Compound, Symmetry, Theory, Result
SnCrLiSe4, P2/m, r2SCAN+rVV10, electron effective mass 0.59 m_e
Sb2SeS2, P21/m, DFT (PBEsol), magnetic moment 0.00 μB/atom